Simulation summary

Crystal  Space group  Case  Functional  Remark  Result  expt.
Ca2LaRu  Pnma  -  r2SCAN meta-GGA  -  magnetisation 0.031 T; spin polarisation at Fermi level 18 %  -
monoclinic GeNb2Te4  P21/c  -  r2SCAN+rVV10  -  elastic constant (C46) 2.4 GPa  -
BaTaS3  P63/mmc  -  r2SCAN+SOC  The undoped crystal's own electrons and holes change the coefficient by 10 μV/K or more up to 10²¹ per cm³ at 300 K, up to 10²¹ at 600 K and up to 10²¹ at 900 K, and the second set's often at heavier doping and lower temperature too. Those values, of which some even have their sign reversed, hang on the overlap, and on giving electrons and holes the same relaxation time. r2SCAN can close a real gap  undoped conductivity over relaxation time (300 K) 110 ×10¹⁸ per Ω m s; undoped conductivity over relaxation time (600 K) 110 ×10¹⁸ per Ω m s; undoped conductivity over relaxation time (900 K) 110 ×10¹⁸ per Ω m s  -
monoclinic LiNiO2 (lithium nickelate)  C2/m  -  r2SCAN+U  -  hole mass (at 19° from a) 0.81 m_e; hole mass (along b) 1.9 m_e; hole mass (at 19° from the normal to the ab plane) 2.6 m_e  -
Sr2CaAlO4F  Fmmm  -  r2SCAN meta-GGA  -  density 4.48 g/cm³; energy above competing phases 15 meV/atom; cohesive energy 5.77 eV/atom  -
ZnGaAlSe4  I-4  at 600 K  r2SCAN meta-GGA  -  frequency below which heat is carried in 100 nm grains (50%) 51 cm-1; frequency below which heat is carried in 100 nm grains (90%) 89 cm-1  -
rhombohedral LiNbCl6 (lithium hexachloroniobate)  R-3  V_Li  HSE06 hybrid DFT  The perfect crystal gains by a distortion that a defect or a carrier set off in another calculation, so it is probably unstable at 0 K, and these numbers are for the undistorted form  transition level above valence band (+1/-1) 1.01 eV; transition level below conduction band (+1/-1) 2.12 eV  -
tetragonal CaY2Zn  P4mm  -  r2SCAN meta-GGA  -  resistivity times mean free path along worst axis 131 ×10⁻¹⁶ Ω m²  -
hexagonal Al5C3N  P63mc  at 300 K  r2SCAN meta-GGA  -  lattice thermal conductivity 26 W/(m K); isotopically pure lattice thermal conductivity 26 W/(m K); lattice thermal conductivity in 100 nm grains 16 W/(m K); lattice thermal diffusivity 11 mm²/s; isochoric heat capacity 2.39 MJ/(m³ K); heat capacity weighted anharmonic linewidth percent of frequency 0.93  -
trigonal SrGe4O9  P321  -  r2SCAN meta-GGA  -  elastic constant (C11) 147 GPa; elastic constant (C12) 71.6 GPa; elastic constant (C13) 64.7 GPa; elastic constant (C33) 208 GPa; elastic constant (C44) 43.2 GPa; elastic constant (C14) 5.8 GPa  -
tetragonal Cd3Pt4Ga  I4/mmm  -  PET-OMAD-S (machine-learned potential)  -  lowest optical phonon at the zone centre (negative if imaginary) 62.61 cm⁻¹  -
orthorhombic Ti2MoGe6  C222  +1% biaxial strain in the (001) plane, other dimensions held  r2SCAN meta-GGA  -  mean distance to the nearest neighbour 2.641 Å; shortest distance from Mo to its first shell of neighbours 2.655 Å; longest distance from Mo to its first shell of neighbours 2.865 Å  -
cubic HfRuZn4  F-43m  -  r2SCAN meta-GGA  -  volume 14.2 Å³/atom  -
okayamalite (Ca2SiB2O7)  -  Si_B, in the growth that favours it most  r2SCAN with HSE06 band edges  -  formation energy with Fermi level in mid gap 0.57 eV  -
Na3Sc2NpSe6  C2/m  -  r2SCAN meta-GGA  -  distance to the next valence band of its spin 0.04 eV  -
tetragonal Ag3Ga2AlSe6  I-4  (103) surface, 3 Ag termination above 3 Se, 3 Ag, 3 Se and 3 Ga, from the bulk band edges  r2SCAN meta-GGA  -  surface electron affinity 4.41 eV  -
Tl2PuO2F4  C2/m  -  r2SCAN+U  -  other spins edge below the valence band top 0.05 eV; other spins edge above the conduction band bottom 0.36 eV  -
tetragonal FeAl2O4 (iron(II) aluminate)  I41/amd  -  r2SCANh  -  calculated least direct gap 2.51 eV; density 4.31 g/cm³; energy above competing phases 7 meV/atom  FeAl2O4 (hercynite, Fd-3m): density = 4.3 g/cm³
tetragonal Fe2NiPdN  P4/mmm  -  r2SCAN meta-GGA  -  plasma frequency 3.38 eV; rms Fermi velocity 2.81 ×10⁵ m/s; resistivity times mean free path 13.9 ×10⁻¹⁶ Ω m²; lowest plasma frequency 3.19 eV; highest plasma frequency 3.75 eV; resistivity times mean free path along best axis 10.6 ×10⁻¹⁶ Ω m²  -
Pd8Bi2As  P4/mmm  -  r2SCAN meta-GGA  -  permittivity at 633 nm (ε1) -6.0; permittivity at 633 nm (ε2) 27  -
La6Ge2Bi  Immm  -  r2SCAN meta-GGA  -  net magnetic moment 0.32 μB/atom  -
triclinic Ba13Bi11O36  P-1  -  r2SCAN meta-GGA  -  states at Fermi level with spin-orbit coupling 0.13 per eV per atom  -
monoclinic Tl2SrNpS4  P2/m  -  r2SCAN+rVV10  -  formation energy -1.48 eV/atom  -
rhombohedral Ca3Cr2(SeO3)6  R-3c  -  r2SCAN+U  -  magnetisation 0.17 T  -